First-principles data

1. NbZrHfN2 (space group R3m): PBEsol+DMFT maximum PM-phase persistent d-shell moment 0.060 Bohr magnetons, highest instantaneous on-site magnetic moment of the d electrons 1.682 Bohr magnetons, quasiparticle mass renormalization 1.049
2. Fe2Ca6O (space group Fm-3m): PBEsol+DMFT maximum PM-phase persistent d-shell moment 2.964 Bohr magnetons, highest instantaneous on-site magnetic moment of the d electrons 2.999 Bohr magnetons
3. RhCo3Ag3Au (space group P-4m2): PBEsol+DMFT maximum PM-phase persistent d-shell moment 1.799 Bohr magnetons, highest instantaneous on-site magnetic moment of the d electrons 1.933 Bohr magnetons
4. Co3GdB2 (space group P6/mmm): PBEsol+DMFT maximum PM-phase persistent d-shell moment 0.127 Bohr magnetons, highest instantaneous on-site magnetic moment of the d electrons 1.419 Bohr magnetons, quasiparticle mass renormalization 1.300
5. ordered Zr0.5Ti0.5Co (space group Fm-3m), -2.4% (111) biaxial strain: PBEsol+DMFT maximum PM-phase persistent d-shell moment 0.464 Bohr magnetons, highest instantaneous on-site magnetic moment of the d electrons 1.614 Bohr magnetons, quasiparticle mass renormalization 1.649
6. FeIr3Zn2 (space group Cmmm), (010) surface, 6.3 Å film: PBEsol+DMFT maximum PM-phase persistent d-shell moment 2.584 Bohr magnetons, highest instantaneous on-site magnetic moment of the d electrons 2.810 Bohr magnetons
7. ZnPd4Co (space group P4/mmm), under an applied pressure of 6 GPa: PBEsol+DMFT maximum PM-phase persistent d-shell moment 1.862 Bohr magnetons, highest instantaneous on-site magnetic moment of the d electrons 1.975 Bohr magnetons
8. LaMn2SiN (space group Cmcm), +1.5% uniaxial strain along [100]: PBEsol+DMFT maximum PM-phase persistent d-shell moment 3.586 Bohr magnetons, highest instantaneous on-site magnetic moment of the d electrons 3.789 Bohr magnetons